First-principles data

Calculations on the β-Al1.5Ga0.5O3/β-Al1.25In0.25Ga0.5O3 heterojunction, pseudomorphic on β-Al1.25In0.25Ga0.5O3(−201) with a dielectric-dependent hybrid with spin–orbit coupling yield a CBM of β-Al1.25In0.25Ga0.5O3 relative to β-Al1.5Ga0.5O3 of -0.464 eV, a theoretical energy gap of β-Al1.5Ga0.5O3 of 6.774 eV and a theoretical energy gap of β-Al1.25In0.25Ga0.5O3 of 6.013 eV.
With HSE06 with spin–orbit coupling, we obtain for the Si0.3125Ge0.6875/Si0.15625Ge0.84375 heterojunction, pseudomorphic on Si0.25Ge0.75(001) a CBM of Si0.15625Ge0.84375 relative to Si0.3125Ge0.6875 of 0.135 eV, a VBM of Si0.3125Ge0.6875 relative to Si0.15625Ge0.84375 of -0.138 eV, a theoretical energy gap of Si0.3125Ge0.6875 of 0.902 eV and a theoretical energy gap of Si0.15625Ge0.84375 of 0.899 eV.
Calculations on the Si0.9375Ge0.03125Sn0.03125/Ge heterojunction, pseudomorphic on Ge(110) with HSE06 with spin–orbit coupling yield a CBM of Ge relative to Si0.9375Ge0.03125Sn0.03125 of 0.406 eV, a VBM of Si0.9375Ge0.03125Sn0.03125 relative to Ge of -0.492 eV, a theoretical energy gap of Si0.9375Ge0.03125Sn0.03125 of 0.802 eV and a theoretical energy gap of Ge of 0.716 eV.
With HSE06 with spin–orbit coupling, we obtain for the Si0.25Ge0.75/Si0.53125Ge0.46875 heterojunction, pseudomorphic on Si0.25Ge0.75(001) a CBM of Si0.53125Ge0.46875 relative to Si0.25Ge0.75 of -0.292 eV, a VBM of Si0.25Ge0.75 relative to Si0.53125Ge0.46875 of 0.175 eV, a theoretical energy gap of Si0.25Ge0.75 of 0.925 eV and a theoretical energy gap of Si0.53125Ge0.46875 of 0.807 eV.
With HSE06 with spin–orbit coupling, we obtain for the In0.1875Al0.8125P/GaP heterojunction, pseudomorphic on GaP(001) a CBM of GaP relative to In0.1875Al0.8125P of 0.529 eV, a VBM of In0.1875Al0.8125P relative to GaP of -0.383 eV, a theoretical energy gap of In0.1875Al0.8125P of 2.07 eV and a theoretical energy gap of GaP of 2.22 eV.
With HSE06 with spin–orbit coupling, we obtain for the Ge/AlP0.75Sb0.25 heterojunction, pseudomorphic on Ge(110) (remark: this method failed a lab check: barrier for electrons) a CBM of AlP0.75Sb0.25 relative to Ge of -0.221 eV.
With a dielectric-dependent hybrid with spin–orbit coupling, we obtain for the KNbO3/Ba0.5Ca0.5TiO3 heterojunction, pseudomorphic on PbTiO3(001) (remark: this method failed a lab check: barrier for electrons) a CBM of Ba0.5Ca0.5TiO3 relative to KNbO3 of 0.578 eV.
With HSE06 with spin–orbit coupling, we obtain for the In0.4375Ga0.5625As0.75Sb0.25/GaAs0.3125Sb0.6875 heterojunction, pseudomorphic on InP(110) a CBM of GaAs0.3125Sb0.6875 relative to In0.4375Ga0.5625As0.75Sb0.25 of 0.495 eV, a VBM of In0.4375Ga0.5625As0.75Sb0.25 relative to GaAs0.3125Sb0.6875 of -0.275 eV, a theoretical energy gap of In0.4375Ga0.5625As0.75Sb0.25 of 0.473 eV and a theoretical energy gap of GaAs0.3125Sb0.6875 of 0.693 eV.
Calculations on the AlSb/InAs heterojunction, pseudomorphic on AlSb(110) with HSE06 with spin–orbit coupling yield a CBM of InAs relative to AlSb of -1.55 eV, a VBM of AlSb relative to InAs of 0.145 eV, a theoretical energy gap of AlSb of 1.54 eV and a theoretical energy gap of InAs of 0.135 eV. In the lab, the interface of AlSb with InAs shows a conduction band offset of 1.35 eV (AlSb's edge is the higher, 300 K). In the lab, the interface of InAs with AlSb shows a valence band offset of 0.11 eV (AlSb's edge is the higher, 300 K).
With HSE06 with spin–orbit coupling, we obtain for Ge0.9375Sn0.0625/ZnS0.375Se0.375Te0.25 on GaAs(110) (remark: this method failed a lab check: barrier for electrons) a CBM of ZnS0.375Se0.375Te0.25 relative to Ge0.9375Sn0.0625 of 0.190 eV.
Calculations on the Si0.75Ge0.25/Si0.9375Ge0.0625 heterojunction, pseudomorphic on Si(110) with HSE06 with spin–orbit coupling yield a CBM of Si0.9375Ge0.0625 relative to Si0.75Ge0.25 of -0.0461 eV, a VBM of Si0.75Ge0.25 relative to Si0.9375Ge0.0625 of 0.207 eV, a theoretical energy gap of Si0.75Ge0.25 of 0.907 eV and a theoretical energy gap of Si0.9375Ge0.0625 of 1.07 eV.
Calculations on the In0.0625Ga0.9375Sb/InAs heterojunction, pseudomorphic on InAs(001) with HSE06 with spin–orbit coupling yield a CBM of InAs relative to In0.0625Ga0.9375Sb of -0.845 eV, a VBM of In0.0625Ga0.9375Sb relative to InAs of 0.628 eV, a theoretical energy gap of In0.0625Ga0.9375Sb of 0.516 eV and a theoretical energy gap of InAs of 0.300 eV.